{"compound": "O6 Pb1 Se1 W1", "space_group": "P1̄, no. 2", "method": "DFT-r2SCAN", "unit-cell volume (Z = 4) [Å³]": 532.4}
{"compound": "Al1 As1 In2 P2", "space_group": "P3m1, no. 156", "method": "DFT-r2SCAN", "unit-cell volume (Z = 1) [Å³]": 148.6}
{"compound": "Ba2Ag2TiSe4S", "space_group": "Cm", "method": "DFT-PBEsol", "unit-cell volume (Z = 2) [Å³]": 485.1, "volume per atom [Å³]": 24.25}
{"compound": "SrLiAs", "space_group": "P63/mmc", "method": "DFT-HSE06", "unit-cell volume (Z = 2) [Å³]": 142.1, "volume per atom [Å³]": 23.69}
{"compound": "CrIr3", "space_group": "P63/mmc", "method": "DFT-PBE", "unit-cell volume (Z = 2) [Å³]": 110.5, "volume per atom [Å³]": 13.81}
{"compound": "Ca₂W₂N₅ (calcium tungsten nitride)", "space_group": "C2/m, no. 12", "method": "PET-OMat-S (machine-learned potential)", "unit-cell volume [Å³]": 268.5, "number of formula units Z": 2, "volume per atom [Å³]": 14.92}
{"compound": "YScN₂ (yttrium scandium nitride)", "space_group": "P4/mmm, no. 123", "method": "DFT (LDA)", "unit-cell volume (4 atoms) [Å³]": 50.22}
{"compound": "low clinoenstatite MgSiO₃", "method": "DFT-r2SCAN", "unit-cell volume (Z = 8) [Å³]": 415.2}
{"compound": "Mg1 Se1 Sr1 Te1", "space_group": "R3m, no. 160", "method": "PET-OMat-S (machine-learned potential)", "unit-cell volume (hexagonal axes) [Å³]": 346.5, "number of formula units Z": 3}
{"compound": "Zr₃TiN₄ (zirconium titanium nitride)", "space_group": "Pm3̄m, no. 221", "method": "PET-OMat-S (machine-learned potential)", "unit-cell volume [Å³]": 92.89, "number of atoms in the cell": 8, "volume per atom [Å³]": 11.61}
{"compound": "WZ InP", "method": "GFN1-xTB (tight binding)", "unit-cell volume [Å³]": 106.8, "number of atoms in the cell": 4}
{"compound": "oldhamite (CaS)", "method": "DFT (LDA)", "unit-cell volume [Å³]": 172.1, "number of atoms in the cell": 8}
{"compound": "Co2 Ge1 Ni1 Si1", "space_group": "P3m1, no. 156", "method": "PET-MAD-S 1.6 (machine-learned potential)", "unit-cell volume [Å³]": 60.37, "number of atoms in the cell": 5, "volume per atom [Å³]": 12.07}
{"compound": "C₈H₁₄O₅", "space_group": "P2₁, no. 4", "method": "r²SCAN+rVV10", "unit-cell volume (Z = 2) [Å³]": 412.0}
{"compound": "Fe2 Ni2 S3 Te1 Tl2", "space_group": "C2, no. 5", "method": "PET-OMat-S (machine-learned potential)", "remark": "not the ground state", "unit-cell volume (20 atoms) [Å³]": 407.3}
{"compound": "Mg-Cu-Zn compound MgCu₂Zn₄", "space_group": "I4/mmm, no. 139", "method": "DFT-r2SCAN", "unit-cell volume (Z = 2) [Å³]": 198.7, "volume per atom [Å³]": 14.20}
{"compound": "Os1 S1 Te1", "space_group": "P2₁3, no. 198", "method": "DFT-r2SCAN", "unit-cell volume [Å³]": 222.2, "number of atoms in the cell": 12}
{"compound": "Sc-Pt-Cd compound ScPt₂Cd", "space_group": "P4/mmm, no. 123", "method": "DFT-PBEsol", "unit-cell volume (Z = 1) [Å³]": 67.82}
{"compound": "Cd₂Zn₃Te₅ (cadmium zinc telluride)", "space_group": "I4̄m2, no. 119", "method": "MACE-MPA-0 (machine-learned potential)", "unit-cell volume [Å³]": 649.6, "number of formula units Z": 2}
{"compound": "tulameenite (FePt₂Cu)", "method": "optB88-vdW", "unit-cell volume [Å³]": 55.80, "number of formula units Z": 1}
{"compound": "Pb2 S1 Se1", "space_group": "R3̄m, no. 166", "method": "PET-OMAD-S (machine-learned potential)", "unit-cell volume (hexagonal axes) [Å³]": 324.7, "number of atoms in the cell": 12}
{"compound": "K2NaTiF6", "space_group": "Immm", "method": "r²SCAN+U", "unit-cell volume (Z = 2) [Å³]": 292.4, "volume per atom [Å³]": 14.62}
{"compound": "TiAlSi (titanium aluminum silicide)", "space_group": "Cmcm, no. 63", "method": "DFT-r2SCAN", "unit-cell volume [Å³]": 179.0, "number of atoms in the cell": 12}
{"compound": "Hf1 Pt1 S2 Se2", "space_group": "Pm, no. 6", "method": "PBE+D3(BJ)", "unit-cell volume [Å³]": 125.7, "number of atoms in the cell": 6}
{"compound": "In8V7O28(PO4)", "space_group": "Cmm2", "method": "r²SCANh", "unit-cell volume (Z = 2) [Å³]": 1273}
{"compound": "BaNbB₄ (barium niobium boride)", "space_group": "P6/mmm, no. 191", "method": "DFT-PBEsol", "unit-cell volume [Å³]": 69.59, "number of formula units Z": 1, "volume per atom [Å³]": 11.60}
{"compound": "Mg1 Si1 Te3", "space_group": "C2/m, no. 12", "method": "vdW-DF3-opt2", "unit-cell volume (20 atoms) [Å³]": 669.2}
{"compound": "Nb2 S1 Se1 Si1", "space_group": "P3m1, no. 156", "method": "rev-vdW-DF2", "unit-cell volume [Å³]": 98.02, "number of formula units Z": 1}
{"compound": "AuSi (gold silicide)", "space_group": "C2/m, no. 12", "method": "DFT-r2SCAN", "unit-cell volume [Å³]": 152.5, "number of formula units Z": 4}
{"compound": "InF₃ (indium fluoride)", "space_group": "R3̄c, no. 167", "method": "RPBE", "unit-cell volume (hexagonal axes) [Å³]": 421.9, "number of atoms in the cell": 24}
{"compound": "InAlSb₂ (indium aluminum antimonide)", "space_group": "R3m, no. 160", "method": "PET-OMAD-S (machine-learned potential)", "unit-cell volume (hexagonal axes) [Å³]": 381.0, "number of formula units Z": 3}
{"compound": "Hf5Te4", "space_group": "I4/m", "method": "vdW-DF2", "unit-cell volume (18 atoms) [Å³]": 477.1, "volume per atom [Å³]": 26.50}